DFT results

crystal; space group; system; method; remark; result
AgTlSe; Pnma, No. 62; -; HSE06 + SOC; -; "conductivity-to-relaxation-time ratio (undoped, a direction, 600 K) 0.00068 ×10¹⁸ per Ω m s; conductivity-to-relaxation-time ratio (undoped, a direction, 900 K) 0.031 ×10¹⁸ per Ω m s; intrinsic b-axis conductivity per unit relaxation time (σb/τ) at T = 600 K 0.00068 ×10¹⁸ per Ω m s; intrinsic b-axis conductivity per unit relaxation time (σb/τ) at T = 900 K 0.034 ×10¹⁸ per Ω m s; intrinsic σ/τ along c at 600 K 0.00045 ×10¹⁸ per Ω m s; intrinsic σ/τ along c at 900 K 0.023 ×10¹⁸ per Ω m s"
Li5NBr2; Immm, No. 71; under 8 GPa; PBEsol; -; static εr 6.8
CoV11; Immm, No. 71; +2.4% [001] uniaxial strain; HISS; -; density of states N(E) averaged over approximately EF ± 0.4 eV 0.944 states/eV per atom
NbTiHf2O; P4/mmm, No. 123; -; r²SCAN; -; "shortest Ti–O bond length 2.02 angstrom; shortest Hf–O bond length 2.25 angstrom; shortest Hf–Nb bond length 3.03 angstrom"
C20H18N4O12S2; P-1, No. 2; -; r²SCAN+rVV10 shifted to the HSE06 gap; -; "RI (long-wavelength limit) 1.79; electronic dielectric constant 3.19; RI at 589 nm 1.84; long-wavelength birefringence 0.249; birefringence at a wavelength of 589 nm 0.287; reciprocal dispersive power 17"
AlInAg2O4; P-3m1, No. 164; V_In center; r²SCAN with HSE06 band edges; further charges may be stable; "(1+/1−) transition level above the valence band 0.53 eV; (1+/1−) transition level below the conduction band 1.52 eV; (2−/3−) triple acceptor level above the valence band 1.23 eV; (2−/3−) triple acceptor level below the conduction band 0.82 eV"
TlScFr2Br6; Fm-3m, No. 225; neutral Sc_Br center, 30-atom supercell; r²SCAN; -; "net μ_spin per cell 4 μ_B; highest spin magnetic moment among all atomic sites 1.090 μ_B"
SrCaAu2Bi2; P-3m1; -; r²SCAN+rVV10; -; "shear elastic modulus 24.0 GPa; elastic modulus 62.1 GPa; Poisson ratio (ν) 0.30; ρ_calc 9.35 g/cc; bulk modulus B 44.0 GPa; universal elastic anisotropy (AU) 1.3"
VS2; C2/m, No. 12; -; r²SCAN+rVV10; -; "(ρλ)_max (worst transport axis) 754 ×10⁻¹⁶ Ω m²; transport spin polarization -51 %"
BaF2 (111) [Fm-3m]/ZnTe (111)A [F-43m], lattice match 3; -; -; r²SCAN+rVV10 with HSE06 band edges; -; "VBO (BaF2 − ZnTe) -5.20 eV; CBO (BaF2 − ZnTe) 1.60 eV"
InPdSb; P3m1, No. 156; -; PBEsol; -; formation energy per atom -0.25 eV per atom
VCr2Se4; C2/m, No. 12; at a temperature of 600 K; r²SCAN; -; "κL along a 3.4 W m-1 K-1; lattice contribution to the b-axis thermal conductivity 5.1 W m-1 K-1; LTC along the c-axis 4.0 W m-1 K-1"
ScInAs2O8; I-4m2, No. 119; at a temperature of 300 K; r²SCAN; -; "lattice thermal conductivity 6.7 W m-1 K-1; lattice thermal conductivity κl in the absence of isotopic disorder 6.7 W m-1 K-1; phonon thermal conductivity for a grain size of 100 nm 4.9 W m-1 K-1; lattice heat diffusivity 2.6 mm²/s; volumetric heat capacity at constant volume 2.56 MJ/(m³ K); heat-capacity-weighted anharmonic linewidth (% of frequency) 2.0"
PtNi4Hf; F-43m, No. 216; -; r²SCAN; -; lowest zone-center optical phonon frequency (negative if imaginary) 124.5 1/cm
Ac2PH2Cl; P-3m1, No. 164; -; r²SCAN; -; bulk modulus 56 GPa
LiNaKSb; R3m, No. 160; -; PBEsol; -; formation energy per atom -0.46 eV per atom